DFT results

r2SCAN meta-GGA predicts that a statistically disordered mixed crystal of Co<sub>2</sub>Mn<sub>0.25</sub>V<sub>0.75</sub>Al (#225) has an enthalpy of formation of -0.4 eV per atom.
r2SCAN meta-GGA gives C3 Mo2 Ti2 (#12) an enthalpy of formation of -0.7 eV per atom.
GGA-PBEsol gives Co1 Ge2 Pd1 (#26) ((1+1) SL) an enthalpy of formation of -0.4 eV per atom.
r2SCAN+rVV10 predicts that Cs2 Pb1 Se4 Sn2 (#12) has an enthalpy of formation of -0.9 eV per atom.
r2SCAN+rVV10 gives Al1 Be2 N4 P1 (#31) an enthalpy of formation of -1.4 eV per atom.
r2SCAN meta-GGA predicts that O6 Os1 Rb1 U1 (#74) has an enthalpy of formation of -2.3 eV per atom.
r2SCAN+rVV10 predicts that Cs5 Cu1 O2 Te1 (#123) (remark: doubtful: it includes the strain energy of another functional's geometry) has an enthalpy of formation of -1.2 eV per atom.
vdW-DF2 gives Mo3 Nb1 S1 Se7 (#6) an enthalpy of formation of -0.7 eV per atom.
r2SCAN meta-GGA predicts that Eu1 Hf1 O12 S3 (#161) has an enthalpy of formation of -2.1 eV per atom.
r2SCAN meta-GGA gives Co1 Ir2 Ni1 (#8) an enthalpy of formation of 0.0 eV per atom.
HSE06 hybrid DFT predicts that CuAlTe<sub>2</sub> (copper aluminum ditelluride) (#122) has an enthalpy of formation of -0.5 eV per atom.
GGA-PBEsol predicts that Ag1 Au1 Ni4 Pd2 Sn4 (#71) has an enthalpy of formation of -0.2 eV per atom.
BEEF-vdW gives As4 C5 (#161) an enthalpy of formation of 1.2 eV per atom.
r2SCAN+rVV10 gives S3 Sb16 (#166) an enthalpy of formation of 0.0 eV per atom.
r2SCAN meta-GGA gives Fe1 Ru2 (#63) an enthalpy of formation of 0.1 eV per atom.
SevenNet-l3i5 (machine-learned potential) gives Ba1 Cu1 P2 Sr1 (#36) an enthalpy of formation of -0.8 eV per atom.
GGA-PBEsol predicts that C2 Mg1 Mn1 O6 (#148) has an enthalpy of formation of -1.8 eV per atom.
r2SCAN+rVV10 gives C<sub>4</sub>H<sub>22</sub>Cl<sub>3</sub>NdO<sub>10</sub> (#2) an enthalpy of formation of -1.0 eV per atom.
r2SCAN meta-GGA predicts that CuSiNS (P63mc) has an enthalpy of formation of 0.5 eV per atom.
r2SCAN meta-GGA predicts that Lu3ScS8 (P1) has an enthalpy of formation of -1.9 eV per atom.
SCAN+rVV10 gives Ge1 In2 O6 Zn1 (#148) an enthalpy of formation of -1.8 eV per atom.
DFT-LDA gives Pt1 Ti2 W1 (#225) an enthalpy of formation of -0.6 eV per atom.
r2SCAN+U+rVV10 gives N2 O6 Ti1 (#1) an enthalpy of formation of -1.3 eV per atom.
optPBE-vdW gives ordered PtTa<sub>0.75</sub>Nb<sub>0.25</sub> (#139) an enthalpy of formation of -0.6 eV per atom.
rVV10 gives TiNbSe2Te2 (P3m1) an enthalpy of formation of -0.7 eV per atom.
r2SCAN+U predicts that Co2 Ni1 O8 P2 (#12) has an enthalpy of formation of -2.0 eV per atom.
r2SCAN meta-GGA predicts that Ir1 Ni1 Zn1 Zr1 (#119) has an enthalpy of formation of -0.6 eV per atom.
r2SCAN meta-GGA gives Au7 Ca2 Zn12 (#147) an enthalpy of formation of -0.3 eV per atom.
r2SCAN+rVV10 predicts that C<sub>9</sub>H<sub>8</sub>BrN<sub>3</sub>O (#2) has an enthalpy of formation of 0.0 eV per atom.
optPBE-vdW gives Nb1 Rh5 V4 (#123) (remark: doubtful: it includes the strain energy of another functional's geometry) an enthalpy of formation of -0.4 eV per atom.
r2SCAN meta-GGA gives Ba1 Ca18 O27 Sr8 (#166) an enthalpy of formation of -3.1 eV per atom.
r2SCAN meta-GGA gives Ag2 F7 Tl2 (#65) an enthalpy of formation of -1.7 eV per atom.